First-principles data

| Formula | Symmetry | Case | Theory | Remark | Result |
|---|---|---|---|---|---|
| RbCuSbCl6 | P1 | - | r2SCAN+rVV10 | - | effective electron mass at 10° to the [111] direction 41 mₑ; effective electron mass at 16° to the [11$\bar{1}$] direction 49 mₑ |
| La$_{3}$PS$_{2}$ | Immm, #71 | fixed Y$_{3}$PS$_{2}$ cell | SevenNet-l3i5 (machine-learned potential) | without LO-TO splitting | highest Γ-point phonon frequency 329 cm⁻¹ |
| Na$_{4}$La$_{3}$CeS$_{8}$ | R$\bar{3}$m, #166 | - | r2SCAN+rVV10 | - | energy separation to the next valence band of the same spin 1.98 eV; depth of the opposite-spin valence-band top below the VBM 1.97 eV |
| La$_{6}$GaSn$_{2}$ | P$\bar{6}$2m, #189 | - | r2SCAN meta-GGA | - | stiffness coefficient c$_{11}$ 68.3 GPa; stiffness coefficient c$_{12}$ 31.6 GPa; stiffness coefficient c$_{13}$ 34.6 GPa; stiffness coefficient c$_{33}$ 66.8 GPa; stiffness coefficient c$_{44}$ 23.2 GPa |
| EuC$_{2}$O$_{2}$N$_{2}$ | R3c, #161 | - | r2SCAN meta-GGA | - | m$_{e}$* (∥ ab) 10 mₑ; electron effective mass along c 1.6 mₑ |
| Zr2RuPdSb2 | I-42d | - | r2SCAN meta-GGA | - | ordinary refractive index 4.066; refractive index for light polarized along the c axis 4.090 |
| Ca$_{2}$Zn$_{4}$Ga$_{3}$Ge | P$\bar{4}$m2, #115 | - | r2SCAN meta-GGA | - | main component V$_{zz}$ of the EFG tensor at Ca 1.22 ×10²¹ V/m²; η$_{Q}$(Ca) 0.40; absolute value of eQV_zz/h at the calcium nucleus 1.21 MHz; highest zero-field quadrupole resonance frequency of the Ca nuclei 0.254 MHz; main component V$_{zz}$ of the EFG tensor at Ge -7.73 ×10²¹ V/m²; η$_{Q}$(Ge) 0.00 |
| AcMgGeCl | R$\bar{3}$m, #166 | - | HSE06 hybrid DFT | - | calculated band-gap energy 1.4 eV |
| Bi$_{4}$O$_{4}$TeCl$_{2}$ | I4/mmm, #139 | gap: HSE06, wavelength: 248, period: 100, width: 30, height: 150 | Meep, on r2SCAN with the gap of HSE06 | - | wire grid polarizer contrast ratio at 248 nm 37.6 dB; wire-grid transmittance T at λ = 248 nm 43 % |
| a-Si$_{0.11}$B$_{0.26}$C$_{0.54}$N$_{0.09}$ (ρ = 2.165 g/cm³) | - | - | r2SCAN+rVV10 | a learned potential made the glass | specific heat capacity in the harmonic approximation at 100 K 0.182 J g⁻¹ K⁻¹; specific heat capacity in the harmonic approximation at 150 K 0.355 J g⁻¹ K⁻¹; specific heat capacity in the harmonic approximation at 200 K 0.532 J g⁻¹ K⁻¹; specific heat capacity in the harmonic approximation at 250 K 0.700 J g⁻¹ K⁻¹; specific heat capacity in the harmonic approximation at 300 K 0.850 J g⁻¹ K⁻¹; specific heat capacity in the harmonic approximation at 400 K 1.09 J g⁻¹ K⁻¹ |
| Rb$_{3}$AsCl$_{7}$ | P4/mbm, #127 | - | r2SCAN+rVV10 | - | main component V$_{zz}$ of the EFG tensor at As -2.19 ×10²¹ V/m²; η$_{Q}$(As) 0.01; absolute value of eQV_zz/h at the arsenic nucleus 16.5 MHz; highest zero-field quadrupole resonance frequency of the As nuclei 8.24 MHz |
| TaPtAl | F$\bar{4}$3m, #216 | - | DFT (PBEsol) | - | formation energy from the elements -0.7 eV atom⁻¹ |